Computed values

[DFT (PBEsol)] monoclinic O3ScY (P21/m): unit cell volume = 125.8 Å³, number of formula units Z = 2
[r2SCAN+rVV10] trigonal LiMn2P3Zn2 (P3m1): volume of the conventional unit cell = 137.3 Å³, number of formula units Z = 1, volume per atom = 17.16 Å³
[MACE-MPA-0 (machine-learned potential)] trigonal Ru2Se6Sr (P-31m): conventional cell volume = 214.1 Å³, number of formula units Z = 1, volume per atom = 23.78 Å³
[DFT (r2SCAN)] monoclinic As2Ca6Se3 (C2/m): volume of the conventional unit cell = 649.0 Å³, number of atoms in the cell = 22
[PET-OMat-S (machine-learned potential)] orthorhombic MnO4Ti2 (Imm2): conventional cell volume = 325.3 Å³, number of formula units Z = 4
[DFT (PBEsol)] chalcopyrite As2SiZn (I-42d): conventional cell volume (Z = 4) = 341.2 Å³, volume per atom = 21.32 Å³
[r2SCAN+rVV10] CuCdAlS3 (C2221): cell volume V (24 atoms) = 486.2 Å³
[hybrid DFT (HSE06)] orthorhombic C2NbTi (Pmmn): cell volume (8 atoms) = 84.12 Å³, volume per atom = 10.52 Å³
[BEEF-vdW] orthorhombic Au2CdGeSe4 (Amm2): unit cell volume (Z = 2) = 451.7 Å³, volume per atom = 28.23 Å³
[optB88-vdW] 1T-HfS2: unit-cell volume (3 atoms) = 66.44 Å³
[MACE-MPA-0 (machine-learned potential)] ε-NTi2 (P42/mnm): cell volume V = 73.85 Å³, number of formula units Z = 2
[hybrid DFT (HSE06)] rhombohedral AsCuOSi (R3m): unit cell volume (hexagonal axes, 12 atoms) = 196.4 Å³, volume per atom = 16.37 Å³
[r2SCAN+rVV10] CdI2-type HfSe2: volume of the unit cell (3 atoms) = 75.56 Å³, volume per atom = 25.19 Å³
[SevenNet-0 (machine-learned potential)] orthorhombic O8TiZr3 (Pmm2): volume of the unit cell (12 atoms) = 137.2 Å³, volume per atom = 11.44 Å³
[optB86b-vdW] rhombohedral BrNPa (R-3m): volume of the conventional unit cell (hexagonal axes) = 395.3 Å³, number of atoms in the cell = 18, volume per atom = 21.96 Å³
[PET-MAD-S 1.6 (machine-learned potential)] β-NTa2: volume of the unit cell (Z = 3) = 120.1 Å³
[DFT (PBEsol)] tetragonal AuBa6Zn (I4/mmm): volume of the unit cell (Z = 2) = 700.4 Å³, volume per atom = 43.78 Å³
[DFT (r2SCAN)] cubic AtCu (F-43m): unit cell volume = 243.1 Å³, number of atoms in the cell = 8
[MACE-MPA-0 (machine-learned potential)] tetragonal BaNb2O6Sr (P4/mmm): unit-cell volume (10 atoms) = 139.3 Å³, volume per atom = 13.93 Å³
[DFT (PBEsol)] rhombohedral InPSZn (R3m): unit cell volume (hexagonal axes) = 270.7 Å³, number of formula units Z = 3, volume per atom = 22.56 Å³
[GFN1-xTB (tight binding)] SiC (Pnnm): conventional cell volume = 92.84 Å³, number of atoms in the cell = 8
[hybrid DFT (HSE06)] hexagonal Ba3La (P-6m2): unit cell volume (4 atoms) = 225.5 Å³
[DFT (PBE)] hexagonal Ti2Zr (P63/mmc): unit-cell volume (Z = 4) = 234.4 Å³
[r2SCAN+U] orthorhombic O6Ra2TcTi (Amm2): volume of the conventional unit cell = 545.6 Å³, number of formula units Z = 4
[r2SCAN+U] monoclinic Ca3CeMn4O12 (Pm): unit cell volume = 217.8 Å³, number of formula units Z = 1
[DFT (r2SCAN)] trigonal Fe3PdPt2 (P3m1): volume of the conventional unit cell = 83.63 Å³, number of atoms in the cell = 6
[revPBE0] trigonal Al5InPSb5 (P3m1): volume of the unit cell = 347.2 Å³, number of atoms in the cell = 12
[r2SCAN+U+rVV10] V2WO7 (P21): unit-cell volume = 418.4 Å³, number of atoms in the cell = 40
[DFT (PBE)] trigonal CuInS2 (P3m1): unit-cell volume (4 atoms) = 87.89 Å³
[LAK] B6O (R-3m): unit-cell volume (hexagonal axes) = 310.4 Å³, number of atoms in the cell = 42, volume per atom = 7.390 Å³
[DFT (PBE)] cubic Ce4Rh3 (I-43d): volume of the conventional unit cell (Z = 4) = 660.0 Å³, volume per atom = 23.57 Å³
[DFT (r2SCAN)] SrCrSb (P4/nmm): conventional cell volume (6 atoms) = 166.0 Å³